Computed values

According to LDA, L12 PdAu3 in Pm-3m, No. 221 has a cell volume V (Z = 1) of 64.09 Å³.
At the PBE+U level, orthorhombic Ca3Ru2NiO9 in Cmcm, No. 63 shows a cell volume (Z = 4) of 721.8 Å³.
At the GGA-PBE level, tetragonal Pb2MnCdO4 in P4/mmm, No. 123 shows a unit cell volume (8 atoms) of 132.1 Å³.
According to MACE-MPA-0 (machine-learned potential), SrCd2YTe4 in Cmmm has a unit cell volume (16 atoms) of 522.5 Å³.
According to r2SCAN+rVV10, monoclinic K2Se2O7 in C2/c, No. 15 has a unit-cell volume of 699.6 Å³ and a number of formula units Z of 4.
At the PBE+U level, rhombohedral Ca3NiIrO6 in R-3c, No. 167 shows a conventional cell volume (hexagonal axes) of 815.1 Å³ and a number of atoms in the cell of 66.
According to r²SCAN, LiBO2 in Pca21 has a volume of the conventional unit cell (Z = 8) of 228.8 Å³.
At the r2SCAN+D3(BJ) level, tetragonal Ti3Te2 in I4/mmm, No. 139 shows a unit cell volume (Z = 2) of 215.6 Å³.